DFT results

Task: estimate the PBEsol result for Rh substituting for Ge in Cu2ZnGeTe4 in I-42m (1 in 5) (remark: doubtful).
Answer: ΔE_sub 0.86 eV

Q: What does PET-OMat-S (machine-learned potential) give for bismuth at the zinc position (Bi_Zn) in S₃Sr₂Zn in Pnma (1 of 8 replaced)?
A: The ΔE_sub is 2.62 eV.

Task: estimate the HSE06 result for titanium at the manganese position (Ti_Mn) (site 2 of 2) in CrMn₃S₆ in R3̄ (1 of 9 replaced).
Answer: ΔE_sub -2.67 eV

Task: estimate the r²SCAN result for antimony at the indium position (Sb_In) in thortveitite-type In₂O₇Si₂ (1 of 10 replaced) (remark: doubtful).
Answer: ΔE_sub 2.12 eV

Q: What does PBEsol give for manganese at the nickel position (Mn_Ni) (4-fold site) in As₄Ca₂CoNi₃ in C222 (1 of 9 replaced) (remark: doubtful)?
A: The ΔE_sub is 0.34 eV.

Q: What does PET-OMat-S (machine-learned potential) give for gallium at the germanium position (Ga_Ge) (5-fold site) in BaGe₃Pt in I4mm (1 of 15 replaced)?
A: The ΔE_sub is 0.05 eV.

Task: estimate the MS-PBEl result for Pb substituting for Al in ZnCrAlS4 in Imma (1 in 4) (remark: doubtful: it includes the strain energy of another functional's geometry).
Answer: ΔE_sub 3.56 eV

Task: estimate the PBEsol result for tellurium at the sulfur position (Te_S) (site 2 of 2) in AgS₂SeY₄ in P2/m (1 of 8 replaced).
Answer: ΔE_sub 1.91 eV

Task: estimate the r²SCAN result for osmium at the iron position (Os_Fe) in Fe₄MnSc in F4̄3m (1 of 16 replaced).
Answer: ΔE_sub -0.50 eV

Q: What does HSE06 give for lithium at the palladium position (Li_Pd) (13-fold site) in GePd₃ in I4/mcm (1 of 24 replaced)?
A: The ΔE_sub is -0.23 eV.

Q: What does HSE06 give for chlorine at the tellurium position (Cl_Te) (site 6 of 7) in GeSb₃ScTe₇ in P3m1 (1 of 28 replaced) (remark: doubtful: it includes the strain energy of another functional's geometry)?
A: The ΔE_sub is 0.01 eV.

Q: What does PET-MAD-S 1.6 (machine-learned potential) give for scandium at the vanadium position (Sc_V) in B2 RuV (1 of 16 replaced)?
A: The ΔE_sub is -0.86 eV.

Task: estimate the PET-OMat-S (machine-learned potential) result for tellurium at the selenium position (Te_Se) (site 1 of 2) in a sheet of Sb₂Se₃ (1 of 18 replaced).
Answer: ΔE_sub 0.34 eV

Task: estimate the WC result for Sc substituting for In in PdIn in Pm-3m (1 in 16) (remark: doubtful: it includes the strain energy of another functional's geometry).
Answer: ΔE_sub -1.47 eV

Task: estimate the PBEsol result for aluminum at the boron position (Al_B) in BIr in P6₃/mmc (1 of 16 replaced).
Answer: ΔE_sub 1.06 eV

Q: What does SCAN+rVV10 give for germanium at the carbon position (Ge_C) in CCsFO₃Pb in P6̄m2 (1 of 6 replaced) (remark: doubtful: it includes the strain energy of another functional's geometry)?
A: The ΔE_sub is 1.94 eV.

Task: estimate the PBEsol result for W substituting for Zr in ZrAgZn2 in P4/mmm (1 in 8).
Answer: ΔE_sub 1.43 eV

Task: estimate the rVV10 result for germanium at the antimony position (Ge_Sb) in Bi₃S₂SbTe₄ in Pm (1 of 4 replaced) (remark: doubtful).
Answer: ΔE_sub 0.25 eV

Q: What does HSE06 give for thallium at the aluminum position (Tl_Al) (site 2 of 3) in Al₄Cu₃La₂Pt in P4̄m2 (1 of 16 replaced) (remark: doubtful: it includes the strain energy of another functional's geometry)?
A: The ΔE_sub is 0.64 eV.

Task: estimate the HSE06 result for strontium at the lanthanum position (Sr_La) (next to 8 La, 2 Ru and 2 Sn) in La₄RuSn in C2/c (1 of 16 replaced) (remark: doubtful: it includes the strain energy of another functional's geometry).
Answer: ΔE_sub 0.40 eV

Task: estimate the SOGGA result for lead at the aluminum position (Pb_Al) in gamma′-AlPt₃ (1 of 8 replaced).
Answer: ΔE_sub 2.63 eV

Q: What does optB88-vdW give for lutetium at the strontium position (Lu_Sr) in AuBiO₆Sr₂ in C2/m (1 of 10 replaced) (remark: doubtful: it includes the strain energy of another functional's geometry)?
A: The ΔE_sub is -1.58 eV.

Q: What does LAK give for arsenic at the sulfur position (As_S) in SSeTe₂W₂ in P3m1 (1 of 4 replaced) (remark: doubtful: it includes the strain energy of another functional's geometry)?
A: The ΔE_sub is 1.61 eV.

Q: What does SevenNet-0 (machine-learned potential) give for P substituting for Si (site 9 of 10) in Sn3GeSi10 in Cm (1 in 50)?
A: The ΔE_sub is -0.24 eV.